MnS (P63/mmc) by r2SCAN+rVV10 => magnetic moment 0.00 μB per formula unit
orthorhombic HfMo₂N₄ (Pnnm, orthorhombic) by r²SCAN => total spin moment per formula unit 0.00 μB